First-principles data

## PdTe in R3m
r²SCAN results
CIELAB lightness: 82
color coordinate a*: -2
CIELAB b* (+ yellow, − blue): 2
C* value in CIELAB color space: 3

## CuHf$_2$As in P2$_1$/m
r²SCAN results
CIELAB lightness: 70
color coordinate a*: 1
CIELAB b* (+ yellow, − blue): -1
C* value in CIELAB color space: 1

## AgRh4Te8 in F-43m
r²SCAN+rVV10 results
CIELAB lightness: 72
color coordinate a*: 1
CIELAB b* (+ yellow, − blue): -2
C* value in CIELAB color space: 2

## Al$_2$EuGe$_2$ in P$\bar{3}$m1
r²SCAN results
CIELAB lightness: 70
color coordinate a*: 1
CIELAB b* (+ yellow, − blue): -7
C* value in CIELAB color space: 7